First-principles data

monoclinic Hf2MnCaSe6 [#12] / r2SCAN / total spin moment per formula unit 0.00 μB
tetragonal InCu3Pd4 [#123] / r2SCAN / total spin moment per formula unit 0.00 μB
monoclinic AlFeBi2O6 [#12] / PBEsol / total spin moment per formula unit 0.00 μB
rhombohedral NiAgF3 [#148] / r²SCAN+U (remark: the magnetic order is undecided) / total spin moment per formula unit 2.0 μB
tetragonal TlCl [#129] / r²SCAN+rVV10 / total spin moment per formula unit 0.00 μB
tetragonal Fe2ErB2 [#139] / TM (remark: other calculations of this phase find no net moment) / total spin moment per formula unit 4.34 μB
rhombohedral Al4PdYGe2 [#166] / r2SCAN / total spin moment per formula unit 0.00 μB
rhombohedral IrKF6 [#166] / WC (remark: another spin order may be lower) / total spin moment per formula unit 2.0 μB
rhombohedral InLiO2 [#166] / r2SCAN / total spin moment per formula unit 0.00 μB
NaHgSb [P63mc] / r2SCAN / total spin moment per formula unit 0.00 μB
hexagonal ZnW12C11 [#187] / r2SCAN / total spin moment per formula unit 0.00 μB
L21 Co2ZnGe / PBE / total spin moment per formula unit 0.37 μB
monoclinic NbF4 [#12] / r²SCAN+rVV10 / total spin moment per formula unit 0.00 μB
monoclinic AuOCl [#14] / r²SCAN+D4 / total spin moment per formula unit 0.00 μB
tetragonal Ir4SrGe4 [#123] / r2SCAN / total spin moment per formula unit 0.00 μB
Ag2MnVF7 [Imma] / PBE+U (remark: another spin order may be lower) / total spin moment per formula unit 7.00 μB
tetragonal ZrCo2Ge4O12 [#125] / r²SCAN+U / total spin moment per formula unit 0.00 μB
hexagonal NbMn3Cu2O8 [#186] / r2SCAN (remark: another spin order may be lower) / total spin moment per formula unit 12.00 μB
orthorhombic SrSi6N8 [#44] / r2SCAN / total spin moment per formula unit 0.00 μB
orthorhombic RuO2F [#52] / r2SCAN / total spin moment per formula unit 0.00 μB
cubic Pd7Te [#225] / r²SCAN+rVV10 / total spin moment per formula unit 0.00 μB
cubic CuFe2O4 [Fd-3m] / r2SCAN (remark: the magnetic order is undecided) / total spin moment per formula unit 1.00 μB
monoclinic PuK3F6 [#14] / r2SCAN / total spin moment per formula unit 5.0 μB
cubic HgNi4Ce [#216] / r2SCAN (remark: the magnetic order is undecided) / total spin moment per formula unit 0.11 μB